Computed values

Task: estimate the DFT (r2SCAN) result for CMn2 [P-3m1].
Answer: mean atomic volume 10 Å3/atom

Task: estimate the r2SCAN+rVV10 with HSE06 band edges result for a missing Mg atom (v_Mg) in magnesium mercury tin phosphide MgHgSn2P4 [#82] (remark: further charges may be stable).
Answer: ZPL (h⁺ capture at q = 0) 0.70 eV, lattice relaxation energy for hole capture by the 0 charge state 0.16 eV, mean phonon energy of the q → q + 1 hole-capture transition with q = 0 23 meV, Huang–Rhys factor S (lower bound, hole capture, q = 0) 7.0, classical activation barrier to radiationless hole capture at a centre of charge 0 0.46 eV and luminescence band maximum for radiative capture of a hole by the defect with charge 0 0.54 eV

Q: What does r2SCAN+rVV10 give for the mercury beryllium telluride HgBeTe2 [#122]?
A: The G is 25 GPa and the Young's modulus is 64 GPa.

Task: estimate the r2SCAN, against HSE06's band edges result for interstitial S (S_i) in wurtzite OZn [#186].
Answer: donor energy level below the bottom of the conduction band 1.27 eV and depth ΔE of the deepest defect level from the closer of Ec and Ev 1.26 eV

Task: estimate the hybrid DFT (HSE06) result for C12H8O2 [#14].
Answer: calculated VBM–CBM gap 1.6 eV

Task: estimate the DFT (r2SCAN) result for the aluminum scandium indium nitride AlScIn2N4 [#12].
Answer: minimum optical phonon frequency ω_min at the Γ point (imaginary modes negative) 133.7 cm-1, lattice thermal conductivity at 300 K, averaged over x, y and z 6.458 W/(m·K) and average κL at 300 K (isotopically pure) 6.460 W/(m·K)

Task: estimate the r2SCAN+rVV10 result for Al2O3(01−12) (corundum structure) with a TiN(001) overlayer (remark: this method failed a lab check: a work of adhesion's change between two substrates).
Answer: work of separation 0.950 J/m2, work of adhesion (capped at twice the metal surface energy) 0.955 J/m2 and θc 118 degrees

Q: What does r2SCAN+rVV10 give for the magnesium copper silver antimonide Mg8CuAg7Sb8 [#216]?
A: The bulk modulus is 69 GPa.

Q: What does hybrid DFT (HSE06) give for Rb2UF6 [Cmcm]?
A: The magnitude of the largest U magnetic moment within atomic spheres is 1.67 μB.

Task: estimate the DFT (r2SCAN) result for the Ce-Co-Al compound Ce2Co15Al2 [#166].
Answer: bulk modulus 153 GPa

Q: What does r2SCAN+rVV10 give for amorphous Hf0.56Nb0.44O2.22 (remark: a learned potential made the glass)?
A: The cv (harmonic, 100 K) is 0.143 J g⁻¹ K⁻¹, the cv (harmonic, 150 K) is 0.213 J g⁻¹ K⁻¹, the cv (harmonic, 200 K) is 0.267 J g⁻¹ K⁻¹, the cv (harmonic, 250 K) is 0.309 J g⁻¹ K⁻¹, the cv (harmonic, 300 K) is 0.339 J g⁻¹ K⁻¹ and the cv (harmonic, 400 K) is 0.379 J g⁻¹ K⁻¹.

Task: estimate the DFT (r2SCAN) result for As2La2MnO2Zn [#115] (temp. 600 K).
Answer: κ_lat 3.7 W/(m·K), isotopically pure lattice thermal conductivity 3.7 W/(m·K), lattice thermal conductivity at a crystallite size of 100 nm 2.8 W/(m·K), thermal diffusivity of the lattice 1.8 mm²/s, volumetric heat capacity at constant volume 2.11 MJ/(m³ K) and heat-capacity-weighted anharmonic phonon linewidth as a percentage of frequency 3.3

Q: What does MS2 give for interstitial He (He_i) in Lu-Pt-Cu compound Lu6Pt7Cu [#148]?
A: The change in total magnetic moment of the cell on adding one He atom is 0.00 μB.

Q: What does DFT-LDA give for an atomically thin sheet of Cd2H2O3 [#164] (2-layer)?
A: The surface ionization energy is 4.0 eV.

Task: estimate the r2SCAN+rVV10 result for the copper zinc aluminum telluride CuZn2AlTe4 [#121].
Answer: G 26 GPa and Young's modulus 68 GPa

Q: What does hybrid DFT (HSE06) give for the Mg 2p3/2 XPS peak of chalcopyrite As2GeMg?
A: The binding energy with respect to the top of the valence band is 49.28 eV.

Task: estimate the DFT (r2SCAN) result for HK3O8Se2 [#15].
Answer: G 13.6 GPa, Young's modulus 34.8 GPa, Poisson ratio (ν) 0.28, ρ 3.11 g cm⁻³, bulk modulus B 25.8 GPa and universal anisotropy index A^U 0.59

Q: What does DFT (PBEsol) give for the lead cadmium sulfide Pb2CdS3 [#71] (+4.5% (001) biaxial strain) (remark: doubtful)?
A: The mean electronic dielectric constant ε∞ is 14.17 and the orientationally averaged refractive index in the long-wavelength limit is 3.765.

Q: What does DFT (r2SCAN) give for the hafnium tantalum boride HfTa2B4 [#71]?
A: The bulk modulus is 284 GPa.

Task: estimate the r2SCAN+SOC result for the beryllium zinc lead telluride BeZn2PbTe4 [#111].
Answer: ΔHf -0.3 eV per atom

Task: estimate the MACE-MPA-0 (machine-learned potential) result for CsH2RbS2 [#6].
Answer: minimum optical phonon frequency ω_min at the Γ point (imaginary modes negative) 36.62 cm-1

Task: estimate the DFT (r2SCAN) result for K2Mg(H2P2O7)2·2H2O [#2].
Answer: upper limit of the phonon spectrum 3477 cm-1, maximum ωLO(Γ) 3477 cm-1, mean phonon frequency 777 cm-1, Debye temperature from the mean phonon frequency 1491 K, largest gap in the phonon spectrum 849 cm-1 and phonon zero-point energy EZP 144.6 meV/atom

Task: estimate the DFT (r2SCAN) result for the Ni-Pt-Zn compound NiPtZn2 [#225].
Answer: interband ε2 at 0.5 eV 40, interband ε2 at 0.75 eV 23, interband ε2 at 1 eV 17, interband ε2 at 1.25 eV 16, interband ε2 at 1.5 eV 16 and interband ε2 at 2 eV 13

Q: What does r2SCAN+rVV10 give for hexagonal GaN(0001)A covered by Ta2C(0001), coincidence cell 2?
A: The d_min (film–substrate) is 2.07 angstrom and the interface dipole Δ is -0.327 eV.